Simulation summary

With r2SCAN+rVV10 shifted to the HSE06 gap, we obtain for Ba10Bi3Sb3 (barium bismuth antimonide) (P-62m) a refractive index at long wavelengths of 3.38, an electronic permittivity of 11.4 and a refractive index at 589 nm of 3.77.
Calculations on the Y-Pd-Zn-In compound Y2Pd5Zn2In (P4/mbm) with r²SCAN yield a unscreened plasma energy of free electrons of 3.90 eV, a least unscreened plasma energy over polarisations of 3.09 eV, a lowest plasmon of 10.79 eV, a plasmonic quality −ε1/ε2 at 633 nm of 0.49, a sunlight absorbed by an opaque piece of 39 % and a daylight through a 10 nm film of 33 %.
Calculations on the La-Sc compound LaSc3 (Imm2) with r²SCAN yield a colour CIELAB (L*) of 83, a colour CIELAB (a*) of -1, a colour CIELAB (b*) of 0.00 and a colour CIELAB (C*) of 1.
With HSE06 with spin–orbit coupling, we obtain for electrons in Cu2CdGeS4 (I-42m) a highest power factor over relaxation time (with a coefficient of at least 100 microvolt per K, 600 K) of 4.6 ×10¹⁰ W/(m K² s) and a highest power factor over relaxation time (with a coefficient of at least 100 microvolt per K, 900 K) of 9.7 ×10¹⁰ W/(m K² s).
With HSE, we obtain for the Ni-Al-Cu compound NiAl2Cu3 (Pmmm) a volume of 12 Å³/atom.
Calculations on Sr5B3O9Cl (C2221) with r²SCAN yield an elastic constant (C44) of 28.0 GPa, an elastic constant (C55) of 18.7 GPa and an elastic constant (C66) of 31.1 GPa.
With GGA-PBEsol, we obtain for B4PAs2Sb (R3m) (+0.5% isotropic strain within the (11-20) plane) a lowest optical phonon at the zone centre (negative if imaginary) of 89.67 cm⁻¹.
Calculations on calcium hexafluoroplatinate (11-20) [R-3] with a calcium selenide (100) [Fm-3m] overlayer with r2SCAN+rVV10 with HSE06 band edges yield a valence offset (film less substrate) of 2.41 eV and a conduction offset (film less substrate) of 0.61 eV.
Calculations on AgCu8 (I4/mmm) (+2.4% biaxial strain in the (001) plane, other dimensions held) with HSEsol (remark: doubtful: the k-mesh, or the interpolation on it, may be too coarse) yield a density of states within about 0.2 eV of the Fermi level of 0.236 states/eV per atom.
With LDA, we obtain for Al4SiC4 (P63mc) ([11-20] axis strained by +2.25%, remaining dimensions unchanged) an energy relative to the unstrained cell of 6.271 meV/atom and a uniaxial stress, positive in tension of 8.066 GPa.
With r²SCAN, we obtain for the Ti-Fe-Cu compound Ti4FeCu (P4/mmm) a reflectance (450 nm) of 56 %, a reflectance (550 nm) of 58 %, a reflectance (633 nm) of 60 % and a reflectance (650 nm) of 59 %.
Calculations on the Ac-Mg-Ag compound AcMg9Ag2 (I41/amd) with Meep, on r2SCAN yield a wire-grid extinction ratio at 365 nm of 22.2 dB and a wire-grid transmittance at 365 nm of 75 %.
With HSE, we obtain for CsCeF5 (P21/c) a computed band gap of 4.5 eV.
Calculations on Zr4N (zirconium nitride) (Cmce) with GGA-PBEsol yield a shear modulus of 58 GPa and a Young's modulus of 150 GPa.
With r2SCAN+rVV10, we obtain for praseodymium hexaboride (111) [Pm-3m] deposited on magnesium aluminate (111) [Fd-3m] a shortest distance across of 1.59 Å and an interface dipole of 3.97 eV.
Calculations on Ba3Sc2TiO8 (barium scandium titanium oxide) (C2/m) (treated as non-magnetic) with r²SCAN yield a volume of 15 Å³/atom.
With r2SCAN+rVV10, we obtain for BaLaNiTe3 (barium lanthanum nickel telluride) (Cmcm) a sizes of spin moments (with spin-orbit coupling, Ni) of 0.85 μB.
Calculations on Au6Zn12Sn (R-3m) with r²SCAN yield a states at Fermi level with spin-orbit coupling of 0.26 per eV per atom.
Calculations on the Ba-Pd-Zn compound BaPdZn2 (R-3m) (+2.4% isotropic strain within the (0001) plane) with PET-OMAD-S (machine-learned potential) yield a lowest optical phonon at the zone centre (negative if imaginary) of 57.32 cm⁻¹.
Calculations on TiPdZn2 (F-43m) with r²SCAN yield a unscreened plasma energy of free electrons of 3.18 eV, a lowest plasmon of 13.91 eV, an interband onset of 0.55 eV, a plasmonic quality −ε1/ε2 at 633 nm of 0.08, a sunlight absorbed by an opaque piece of 46 % and a daylight through a 10 nm film of 33 %.
With LDA, we obtain for Cu2Ca2NAs (P-6m2) a computed band gap of 0.0 eV.
With r²SCAN, we obtain for a-Te-Ge-Se (27 at.% Ge and 27 at.% Se, balance Te) (remark: a learned potential made the glass) a static dielectric constant of 15.827.
Calculations on GeBi2Se4 (R-3m) with HSE yield a computed band gap of 0.9 eV.
With r2SCAN+U, we obtain for FeO (Pm-3m) a bulk modulus of 168 GPa. When FeO (wustite, Fm-3m) is measured, the bulk modulus is 153 GPa (isothermal).